Laboratory data

- Cu0.83Pd0.17 (disordered): Sommerfeld coefficient (lab-measured) 0.74 mJ/(mol K²)